Formula	Space group	Case	Method	Remark	Result
NaBrF2	P63/mmc	-	r²SCAN	-	distance between the nearest bromine and fluorine atoms 1.99 Å; distance between the nearest sodium and fluorine atoms 2.37 Å
cubic InMn$_{4}$NiSe$_{8}$	F-43m	-	r²SCAN	doubtful	minimum optical phonon frequency ω$_{min}$ at the Γ point (imaginary modes negative) 65.67 cm-1
stannite Cu2ZnSiS4	I-42m	Zn on Si's site	HSE	-	charge-state transition level (-1/-2) referenced to the VBM 0.86 eV; charge-state transition level (-1/-2) under the CBM 1.68 eV
cubic Br$_{6}$Cl$_{2}$Na$_{6}$Zn	Fm-3m	-	r2SCAN+rVV10 shifted to the HSE06 gap	-	refractive index in the long-wavelength limit 1.71; electronic dielectric constant 2.92; index of refraction at 589 nm 1.74; Abbe number 36; photon energy at which the direct absorption coefficient reaches 1 μm⁻¹ 4.95 eV; calculated excess of the optical onset over the energy gap 0.19 eV
monoclinic InLi$_{3}$O$_{8}$P$_{2}$	C2/m	-	r²SCAN	-	In 5s orbital occupancy per atom 0.5; centre of gravity of the occupied In 5s states with respect to the top of the valence band -6.36 eV; In 5p orbital occupancy per atom 0.8; centre of gravity of the occupied In 5p states with respect to the top of the valence band -4.94 eV; P 3p orbital occupancy per atom 1.1; centre of gravity of the occupied P 3p states with respect to the top of the valence band -5.11 eV
non-crystalline bismuth lanthanum oxide (Bi$_{0.5}$La$_{0.5}$O$_{1.5}$)	-	-	r2SCAN+rVV10	a learned potential made the glass	Born effective charge averaged over Bi atoms 3.46 e; Born effective charge averaged over La atoms 4.17 e; Born effective charge averaged over O atoms -2.54 e
Sr3Lu2O6	I4/mmm	holes	HSE06+SOC	-	Seebeck coefficient α for a doping density of 1e+18/cm³ at 300 K 593 uV/K
orthorhombic Al$_{2}$BaSe$_{2}$Te$_{2}$	Pnc2	-	HSE	-	calculated band gap E$_{g}$ 3.10 eV
orthorhombic ordered Cd$_{0.5}$Zn$_{0.5}$S	Pmc2$_{1}$	sulfur-on-zinc antisite defect, in the growth that favours it most	r2SCAN with HSE06 band edges	further charges may be stable	defect formation energy E^f for a mid-gap Fermi level 2.08 eV
tetragonal ordered Ge$_{0.5}$Si$_{0.5}$S$_{2}$	I-4	-	DD-r2SCANH with spin-orbit coupling	-	smallest vertical gap relative to the band gap E$_{g}$, both from DD-r2SCANH 0.23 eV
monoclinic Ca$_{3}$Cu$_{2}$NiO$_{16}$P$_{4}$	P2$_{1}$	-	r2SCAN+U	-	electron band mass 11.00 m₀
Rb2Pm2NpS6	C2/m	-	r2SCAN+rVV10	-	Rb 4p orbital occupancy per atom 6.0; centre of gravity of the occupied Rb 4p states with respect to the top of the valence band -10.36 eV; Pm 5d orbital occupancy per atom 1.8; Np 6d orbital occupancy per atom 2.3; Np 5f orbital occupancy per atom 3.9; centre of gravity of the occupied Np 5f states with respect to the top of the valence band -0.56 eV
monoclinic Bi$_{3}$Sb$_{2}$Te$_{2}$	C2/m	-	r2SCAN+rVV10	-	barycentre of the filled part of the Sb 5p band referenced to the Fermi energy -3.03 eV; Te 5s orbital occupancy per atom 1.9; barycentre of the filled part of the Te 5s band referenced to the Fermi energy -11.39 eV; Te 5p orbital occupancy per atom 4.4; barycentre of the filled part of the Te 5p band referenced to the Fermi energy -2.90 eV
Sc2TlP	P63/mmc	-	HSE	-	calculated band gap E$_{g}$ 0.00 eV
monoclinic P$_{2}$S$_{6}$Sr$_{2}$	P2$_{1}$/c	chlorine atom occupying a sulfur lattice site, site 4e at 0.36 0.5 0.26	DD-RSH-CAM	-	charge-state transition level (+1/-1) referenced to the VBM 2.60 eV; charge-state transition level (+1/-1) under the CBM 2.50 eV
chalcopyrite zinc germanium phosphide	I-42d	-	HSE06+SOC	-	intrinsic S at T = 900 K (DOS scattering model) 100 uV/K
tetragonal YOF	P4/nmm	electrons	HSE06+SOC	-	maximum power factor divided by relaxation time at 300 K 15 ×10¹⁰ W/(m K² s); maximum power factor divided by relaxation time at 600 K 45 ×10¹⁰ W/(m K² s); maximum power factor divided by relaxation time at 900 K 71 ×10¹⁰ W/(m K² s)
monoclinic InSSb	C2/m	at 600 K	r2SCAN+rVV10	-	lattice thermal conductivity κ$_{L}$ 2.1 W/m-K; κ$_{lat}$ without phonon-isotope scattering 2.1 W/m-K; lattice thermal conductivity at a grain size of 100 nm 1.6 W/m-K; lattice thermal diffusivity 1.5 mm²/s; volumetric heat capacity at constant volume 1.39 MJ/(m³ K); heat-capacity-weighted anharmonic linewidth (% of frequency) 3.2
monoclinic Sr(NO$_{2}$)$_{2}$·H$_{2}$O	P2$_{1}$	-	HSE	-	calculated minimum vertical gap between the valence and conduction bands 4.20 eV; calculated E$_{g}$ (with SOC) 4.20 eV
F-43m AlAs(110) on Cmcm Al2TiO5(010)	-	-	r2SCAN+rVV10 with HSE06 band edges	-	valence band lineup (film measured from the substrate) 3.32 eV; conduction band lineup (film measured from the substrate) 0.583 eV
tetragonal Al$_{2}$FeIr$_{2}$MnTi$_{2}$	P-4m2	-	r²SCAN	-	CIE 1976 lightness 73; CIELAB a* 2; b* value -1; metric chroma C*$_{ab}$ 2
orthorhombic Ba$_{2}$In$_{2}$Se$_{5}$	Pbca	-	vdW-DF3-opt2	-	formation energy -1.28 eV atom⁻¹
orthorhombic BiO$_{6}$Rh$_{3}$	Cmmm	-	r²SCAN	-	average vibrational frequency of the bismuth atoms 101 cm-1; average vibrational frequency of the rhodium atoms 240 cm-1; average vibrational frequency of the oxygen atoms 478 cm-1
monoclinic PS$_{2}$SeZn	C2/m	at 300 K	r2SCAN+rVV10	-	frequency ω at which the normalized cumulative κ$_{L}$ reaches 50% 37 cm-1; frequency ω at which the normalized cumulative κ$_{L}$ reaches 90% 88 cm-1
triclinic MgMo$_{3}$S$_{4}$	P-1	-	r²SCAN	-	elastic constant C$_{11}$ 190 GPa; elastic constant C$_{12}$ 41.6 GPa; elastic constant C$_{13}$ 59.5 GPa; elastic constant C$_{22}$ 166 GPa; elastic constant C$_{23}$ 39.2 GPa; elastic constant C$_{33}$ 213 GPa
Fe3Co2Rh2	R-3m	-	r²SCAN	-	net spin moment 2.17 Bohr magnetons per atom
tetragonal GaScY	P4/nmm	-	GGA-PBEsol	-	density of states N(E) averaged over approximately E$_{F}$ ± 0.2 eV 1.586 states/eV per atom; arithmetic mean of the Voigt and Reuss shear moduli 21.60 GPa; isotropic Young's modulus in the Voigt–Reuss–Hill (VRH) scheme 58.40 GPa; elastic tensor component C$_{11}$ 77.52 GPa; elastic tensor component C$_{12}$ 68.61 GPa; elastic tensor component C$_{13}$ 50.10 GPa
orthorhombic CoOsRe$_{3}$	Pmma	-	r²SCAN	-	V/N 13.7 A^3/atom
tetragonal CoHfRh$_{4}$Zn$_{2}$	P4/mmm	-	r²SCAN	-	electric field gradient V$_{zz}$ at Hf 0.05 ×10²¹ V/m²; electric field gradient asymmetry η at the hafnium nucleus 0.00; Hf quadrupolar coupling constant C$_{Q}$ (absolute value) 4.19 MHz; maximum hafnium nuclear quadrupole resonance (NQR) frequency 0.897 MHz; electric field gradient V$_{zz}$ at Co 3.95 ×10²¹ V/m²; electric field gradient asymmetry η at the cobalt nucleus 0.00
orthorhombic B$_{6}$Ta$_{2}$TiV$_{2}$	Cmmm	-	r²SCAN	-	CIE 1976 lightness 76; CIELAB a* 2; b* value 3; metric chroma C*$_{ab}$ 3
monoclinic Cs$_{2}$Po$_{3}$Si	C2/m	-	r2SCAN+rVV10	-	electric field gradient V$_{zz}$ at Si -2.46 ×10²¹ V/m²; electric field gradient asymmetry η at the silicon nucleus 0.67
CaZn5Te6	P3m1	-	r²SCAN	-	electron band mass 0.13 m₀